DFT results

PBEsol+DMFT gives tetragonal PtIr2Ti3 [P4/mmm, tetragonal] (-1.2% biaxial strain in the (001) plane) an electronic specific heat coefficient of 17.148 mJ/(mol K²).

PBEsol+DMFT predicts that IrCoNi2Si8 [R-3m] (at 6 GPa) has an electronic specific heat coefficient of 5.47 mJ/(mol K²).

PBEsol+DMFT predicts that AlB2-type TiB2 [P6/mmm] (+1.12% shear strain between [1-100] and [11-20]) has an electronic specific heat coefficient of 1.008 mJ/(mol K²). Experiment gives unstrained TiB2 (P6/mmm) a Sommerfeld coefficient of 1.401 mJ/(mol K²).

PBEsol+DMFT predicts that tetragonal GaCoGe [P4/nmm, tetragonal] (-2.4% biaxial strain in the (001) plane) has an electronic specific heat coefficient of 4.599 mJ/(mol K²).

PBEsol+DMFT gives tetragonal Ni2ZrP2 [I4/mmm, tetragonal] (+1% biaxial strain in the (100) plane) an electronic specific heat coefficient of 4.870 mJ/(mol K²).

PBEsol+DMFT predicts that tetragonal TiHf2C3 [I4/mmm, tetragonal] (on the lattice of Hf2ZrC3) has an electronic specific heat coefficient of 2.106 mJ/(mol K²).

PBEsol+DMFT gives tetragonal AlNi7 [I4/mmm, tetragonal] (+0.75% biaxial strain in the (100) plane) an electronic specific heat coefficient of 83.12 mJ/(mol K²).

PBEsol+DMFT gives La2VWN4 [Pmmm] (3 + 3 superlattice) an electronic specific heat coefficient of 7.584 mJ/(mol K²).

PBEsol+DMFT gives trigonal Al2Co2Ge [P-3m1, trigonal] an electronic specific heat coefficient of 9.035 mJ/(mol K²).

PBEsol+DMFT gives orthorhombic TiSi [Cmcm, orthorhombic] an electronic specific heat coefficient of 1.826 mJ/(mol K²).

PBEsol+DMFT gives tetragonal Co2IrGeSi2 [P4mm, tetragonal] an electronic specific heat coefficient of 8.766 mJ/(mol K²).

PBEsol+DMFT gives CuAl2-type Ta2Ni [I4/mcm] an electronic specific heat coefficient of 7.956 mJ/(mol K²).

PBEsol+DMFT gives rhombohedral GaCo2PtSc4 [R-3m, rhombohedral] an electronic specific heat coefficient of 29.512 mJ/(mol K²).

PBEsol+DMFT predicts that the (11-20) surface of LiRuO3 [R-3c] (10.1 Å film) has an electronic specific heat coefficient of 8.115 mJ/(mol K²).

PBEsol+DMFT predicts that orthorhombic CoYSm [Immm, orthorhombic] (+1% biaxial strain in the (100) plane, other dimensions held) has an electronic specific heat coefficient of 9.696 mJ/(mol K²).

PBEsol+DMFT predicts that a hexagonal Zn6TiSc2(10-10) slab [P6/mmm, hexagonal] (12.8 Å film) has an electronic specific heat coefficient of 25.461 mJ/(mol K²).

PBEsol+DMFT predicts that CaCo3CuB [P6/mmm] (+0.75% biaxial strain in the (0001) plane) has an electronic specific heat coefficient of 44.358 mJ/(mol K²).

PBEsol+DMFT predicts that hexagonal ZnNiLa [P-62m, hexagonal] has an electronic specific heat coefficient of 6.066 mJ/(mol K²).

PBEsol+DMFT gives NbIr [Pnma] an electronic specific heat coefficient of 3.132 mJ/(mol K²).

PBEsol+DMFT gives Co8Rh3 [C2/m] an electronic specific heat coefficient of 109.92 mJ/(mol K²).

PBEsol+DMFT gives NiAs-type NiTe [P6_3/mmc, hexagonal] an electronic specific heat coefficient of 3.286 mJ/(mol K²).

PBEsol+DMFT gives rhombohedral Zn2PtPdO4 [R-3m, rhombohedral] (1 + 1 superlattice) an electronic specific heat coefficient of 9.760 mJ/(mol K²).

PBEsol+DMFT gives cubic RuMoNb2 [Fm-3m, cubic] an electronic specific heat coefficient of 5.676 mJ/(mol K²).

PBEsol+DMFT gives orthorhombic Ti2ZrSi6 [C222, orthorhombic] an electronic specific heat coefficient of 9.594 mJ/(mol K²).